First-principles data

At the DFT-PBEsol level, MoMn$_3$Zn$_4$ in P4/mmm shows a volume of the unit cell (Z = 1) of 106.0 Å³. According to DFT-PBEsol, BiSb5Te8 in Immm has a volume of the unit cell (28 atoms) of 917.9 Å³. According to MACE-MPA-0 (machine-learned potential), chalcopyrite InGaP$_2$ in I-42d has a volume of the unit cell of 379.4 Å³, a number of formula units Z of 4 and a volume per atom of 23.71 Å³. According to r2SCAN+rVV10, ZnGeWO$_6$ in P312 has a volume of the unit cell of 89.28 Å³ and a number of formula units Z of 1. At the PET-OMAD-S (machine-learned potential) level, LaCuSi$_2$ in R-3m shows a volume of the unit cell (hexagonal axes) of 220.3 Å³, a number of formula units Z of 3 and a volume per atom of 18.36 Å³. According to DFT-r2SCAN, Heusler LuPd2In in Fm-3m has a volume of the unit cell (16 atoms) of 295.8 Å³ and a volume per atom of 18.49 Å³. At the PET-OMat-S (machine-learned potential) level, SnZnHgTe$_3$ in Imm2 shows a volume of the unit cell (12 atoms) of 447.0 Å³. According to DFT-PBEsol, Sr$_6$Co$_2$C$_6$P$_5$N in Pm has a volume of the unit cell (20 atoms) of 408.9 Å³. According to DFT-r2SCAN, Fe$_2$Co$_3$Pt$_4$ in C2/m has a volume of the unit cell of 241.5 Å³ and a number of atoms in the cell of 18. At the DFT-PBEsol level, Ba$_2$Sr$_2$CuPdO$_4$Se$_2$ in I-4m2 shows a volume of the unit cell of 455.0 Å³ and a number of atoms in the cell of 24. According to DFT-r2SCAN, Ba$_5$CaAu$_4$ in C2/m has a volume of the unit cell of 833.8 Å³ and a number of formula units Z of 2. According to DFT-r2SCAN, Er$_2$Cu$_4$P$_5$ in I4/mmm has a volume of the unit cell (Z = 2) of 344.5 Å³. According to MACE-MPA-0 (machine-learned potential), MnZn$_4$Ga$_8$ in Immm has a volume of the unit cell of 432.2 Å³ and a number of atoms in the cell of 26. At the DFT-PBE level, Hf$_3$Ni$_2$Si$_3$ in Cmcm shows a volume of the unit cell (Z = 4) of 490.0 Å³. According to HISS, Sr$_2$Ca$_2$Mg$_2$SbAsP$_2$ in Cm has a volume of the unit cell of 534.0 Å³, a number of formula units Z of 2 and a volume per atom of 26.70 Å³. At the SevenNet-l3i5 (machine-learned potential) level, ordered Hf$_{0.5}$Zr$_{0.5}$O$_2$ in P4/mmm shows a volume of the unit cell (6 atoms) of 66.88 Å³. According to DFT-r2SCAN, Ag$_2$HgSiSe$_4$ in I-42m has a volume of the unit cell (16 atoms) of 413.4 Å³. According to HISS, ZnSnSe in P3m1 has a volume of the unit cell (3 atoms) of 67.64 Å³. According to DFT-r2SCAN, Ag$_2$ScF$_5$ in Immm has a volume of the unit cell of 230.9 Å³, a number of atoms in the cell of 16 and a volume per atom of 14.43 Å³. According to DFT (LDA), ZrTe$_2$ in C2/m has a volume of the unit cell of 307.2 Å³, a number of atoms in the cell of 12 and a volume per atom of 25.60 Å³. According to PET-OMAD-S (machine-learned potential), ordered Hf$_{0.75}$Ti$_{0.25}$N in Pm-3m has a volume of the unit cell of 87.22 Å³ and a number of atoms in the cell of 8. At the GAM level, CrNiF$_6$ in R-3 shows a volume of the unit cell (hexagonal axes, 24 atoms) of 291.6 Å³. At the PET-OMat-S (machine-learned potential) level, NbN in P6$_3$mc shows a volume of the unit cell of 53.74 Å³ and a number of atoms in the cell of 4. According to BEEF-vdW, SrAl in R-3m has a volume of the unit cell (hexagonal axes, Z = 6) of 442.6 Å³ and a volume per atom of 36.88 Å³. At the SOGGA level, AgGaGeS4 in I-4 shows a volume of the unit cell of 301.1 Å³, a number of formula units Z of 2 and a volume per atom of 21.51 Å³. At the DFT-PBE level, HfV2C2Si in P3m1 shows a volume of the unit cell (6 atoms) of 72.67 Å³. According to DFT-PBE, Y$_6$FeNi in Pmc2$_1$ has a volume of the unit cell of 416.6 Å³, a number of formula units Z of 2 and a volume per atom of 26.04 Å³. At the DFT (LDA) level, NaO in P4$_2$/mmc shows a volume of the unit cell of 61.34 Å³ and a number of atoms in the cell of 4. According to DFT-r2SCAN, Ti$_8$IrPd$_3$ in P4/mmm has a volume of the unit cell (Z = 1) of 189.1 Å³ and a volume per atom of 15.76 Å³. According to DFT (LDA), SiP in P-3m1 has a volume of the unit cell (4 atoms) of 76.91 Å³. At the MS2 level, FeSi-type OsSi shows a volume of the unit cell of 106.1 Å³ and a number of atoms in the cell of 8. According to DFT-PBEsol, Ba$_2$SrCl$_6$ in Immm has a volume of the unit cell (Z = 2) of 542.2 Å³.